Calculated properties

Task: estimate the r2SCAN+rVV10 result for Al–Si–Ta–O glass (18.5 at.% Al, 12.5 at.% Si, 4.6 at.% Ta and 64.3 at.% O) (remark: a learned potential made the glass).
Answer: density 3.51 g/cm³

Task: estimate the r2SCAN+rVV10 result for Zn–Sn–In–O glass (17 at.% Zn, 14.9 at.% Sn, 8.5 at.% In and 59.6 at.% O) (remark: a learned potential made the glass).
Answer: density 6.36 g/cm³

Q: What does DFT-r2SCAN give for ordered MgMnS1.5Te0.5 (space group Pm)?
A: The density is 3.660 g/cm³, the nearest-neighbor distance averaged over all atoms is 2.451 Å, the unit cell dimension a is 5.276 Å, the b is 3.968 Å, the c lattice constant is 8.290 Å and the conventional-cell β is 92.09 degrees.

Q: What does DFT-r2SCAN give for K4BN2Cl (space group C2/m)?
A: The density is 2.03 g/cm³, the ΔE vs. competing phases is 22 meV per atom and the crystal binding energy relative to isolated atoms is 3.52 eV atom⁻¹.

Q: What does r2SCAN+rVV10 give for amorphous Ga40Sn40In20 oxide (remark: a learned potential made the glass)?
A: The density is 6.232 g/cm³, the elastic modulus is 126.262 GPa, the average cation CN is 5.368, the mean bond length ⟨d⟩ is 2.029 Å and the E_form is -1.844 eV atom⁻¹.

Task: estimate the r2SCAN+rVV10 result for In2AgSbTe2 (space group I-4m2).
Answer: density 5.84 g/cm³, ΔE vs. competing phases 17 meV per atom and crystal binding energy relative to isolated atoms 2.99 eV atom⁻¹

Task: estimate the DFT-r2SCAN result for HfTiC2 (space group R-3m).
Answer: density 9.17 g/cm³, ΔE vs. competing phases 47 meV per atom, crystal binding energy relative to isolated atoms 7.55 eV atom⁻¹ and electronic DOS g(EF) 0.12 per eV per atom

Task: estimate the DFT-r2SCAN result for Zr3P (space group P42/n).
Answer: density 6.41 g/cm³, ΔE vs. competing phases -49 meV per atom, crystal binding energy relative to isolated atoms 6.06 eV atom⁻¹ and electronic DOS g(EF) 0.72 per eV per atom

Q: What does r2SCAN+rVV10 give for Si3Te2Se (space group P-3m1)?
A: The density is 5.14 g/cm³, the ΔE vs. competing phases is 399 meV per atom, the crystal binding energy relative to isolated atoms is 3.47 eV atom⁻¹ and the electronic DOS g(EF) is 0.12 per eV per atom.

Q: What does r2SCAN+rVV10 give for Si–Ge–O glass (17.7 at.% Si, 15.7 at.% Ge and 66.7 at.% O) (remark: a learned potential made the glass)?
A: The density is 2.840 g/cm³, the elastic modulus is 53.725 GPa, the average cation CN is 4.025, the mean bond length ⟨d⟩ is 1.681 Å and the E_form is -2.370 eV atom⁻¹.

Task: estimate the DFT-r2SCAN result for silver metagermanate (space group P212121).
Answer: density 6.49 g/cm³, ΔE vs. competing phases 18 meV per atom and crystal binding energy relative to isolated atoms 3.97 eV atom⁻¹

Task: estimate the DFT-r2SCAN result for AgHf5Sb3 (space group P63/mcm) (spin-restricted).
Answer: density 12.18 g/cm³, crystal binding energy relative to isolated atoms 5.21 eV atom⁻¹ and electronic DOS g(EF) 0.425 per eV per atom

Q: What does r2SCAN+rVV10 give for Sr2AgF7 (space group P-1)?
A: The density is 4.91 g/cm³, the ΔE vs. competing phases is 4 meV per atom and the crystal binding energy relative to isolated atoms is 4.39 eV atom⁻¹.

Q: What does DFT-r2SCAN give for Al3V12Ge (space group Pmmm)?
A: The density is 5.75 g/cm³.

Q: What does r2SCAN+rVV10 give for amorphous Ge11Ga8Se81 (remark: a learned potential made the glass)?
A: The density is 4.260 g/cm³, the elastic modulus is 15.604 GPa, the mean coordination number (MCN) is 2.437, the mean bond length ⟨d⟩ is 2.382 Å and the E_form is -0.136 eV atom⁻¹.

Q: What does DFT-r2SCAN give for InLi4O2 (space group P-3m1)?
A: The density is 3.85 g/cm³, the ΔE vs. competing phases is 19 meV per atom, the crystal binding energy relative to isolated atoms is 3.74 eV atom⁻¹ and the electronic DOS g(EF) is 0.06 per eV per atom.

Task: estimate the DFT-r2SCAN result for GaMn2Li2Te5 (space group P21).
Answer: density 4.50 g/cm³, ΔE vs. competing phases 70 meV per atom, crystal binding energy relative to isolated atoms 3.03 eV atom⁻¹ and electronic DOS g(EF) 0.28 per eV per atom

Task: estimate the r2SCAN+U result for MoTeO6 (space group P-1).
Answer: density 5.50 g/cm³ and ΔE vs. competing phases 17 meV per atom

Q: What does r2SCAN+rVV10 give for amorphous In59Zn41 oxide (remark: a learned potential made the glass)?
A: The density is 6.40 g/cm³.

Q: What does r2SCAN+U give for MnMgSbO6 (space group P-31c)?
A: The density is 5.10 g/cm³.

Task: estimate the DFT-r2SCAN result for BaNi (space group P63/mmc).
Answer: density 4.96 g/cm³, crystal binding energy relative to isolated atoms 3.33 eV atom⁻¹ and electronic DOS g(EF) 0.691 per eV per atom

Q: What does DFT-r2SCAN give for RhMn2 (space group I4/mmm)?
A: The density is 8.36 g/cm³, the ΔE vs. competing phases is -41 meV per atom, the crystal binding energy relative to isolated atoms is 4.37 eV atom⁻¹ and the electronic DOS g(EF) is 0.20 per eV per atom.

Task: estimate the DFT-PBEsol result for SnHgCu2S4 (space group I-4).
Answer: density 5.730 g/cm³, nearest-neighbor distance averaged over all atoms 2.327 Å, unit cell dimension a 5.493 Å, c lattice constant 11.04 Å and ⟨dNN⟩ (Hg site, 4-fold coordination) 2.542 Å
As measured, SnHgCu2S4 (tetragonal, I-42m) has a density of 5.56 g/cm³.

Q: What does r2SCAN+rVV10 give for ZnY2As2Se (space group P63mc)?
A: The density is 5.45 g/cm³, the ΔE vs. competing phases is 20 meV per atom and the crystal binding energy relative to isolated atoms is 4.68 eV atom⁻¹.

Task: estimate the DFT-r2SCAN result for Ag2CoO5 (space group C2/c).
Answer: density 6.44 g/cm³, ΔE vs. competing phases 283 meV per atom, crystal binding energy relative to isolated atoms 3.35 eV atom⁻¹ and electronic DOS g(EF) 0.24 per eV per atom

Task: estimate the r2SCAN+rVV10 result for Si–Ca–B–O glass (23 at.% Si, 8.5 at.% Ca, 5.6 at.% B and 62.9 at.% O) (remark: a learned potential made the glass).
Answer: density 2.453 g/cm³, elastic modulus 61.423 GPa, average cation CN 4.309, mean bond length ⟨d⟩ 1.842 Å and E_form -3.000 eV atom⁻¹

Task: estimate the DFT-r2SCAN result for CoFeB glass (atomic ratio Co:Fe:B = 50:39:11) (remark: a learned potential made the glass).
Answer: density 8.078 g/cm³, mean coordination number (MCN) 12.45, mean bond length ⟨d⟩ 2.488 Å and E_form 0.039 eV atom⁻¹

Task: estimate the DFT-r2SCAN result for K2CdOsO6 (space group Fm-3m).
Answer: density 5.70 g/cm³, ΔE vs. competing phases 28 meV per atom and crystal binding energy relative to isolated atoms 4.19 eV atom⁻¹

Q: What does DFT-r2SCAN give for In5AlP5Bi (space group P3m1)?
A: The density is 5.016 g/cm³, the nearest-neighbor distance averaged over all atoms is 2.539 Å, the unit cell dimension a is 4.203 Å, the c lattice constant is 20.88 Å and the ⟨dNN⟩ (Bi site, 4-fold coordination) is 2.819 Å.

Task: estimate the DFT-r2SCAN result for NiMgSi (space group Pnma).
Answer: density 4.37 g/cm³, ΔE vs. competing phases -24 meV per atom, crystal binding energy relative to isolated atoms 4.11 eV atom⁻¹ and electronic DOS g(EF) 0.36 per eV per atom

Task: estimate the DFT-r2SCAN result for BaZn2O3 (space group Cmc21).
Answer: density 5.86 g/cm³, ΔE vs. competing phases 8 meV per atom and crystal binding energy relative to isolated atoms 4.27 eV atom⁻¹

Q: What does DFT-r2SCAN give for ceria (ceric oxide)?
A: The density is 7.11 g/cm³, the ΔE vs. competing phases is -129 meV per atom and the crystal binding energy relative to isolated atoms is 6.94 eV atom⁻¹.
When it is measured, the density is 7.215 g/cm³.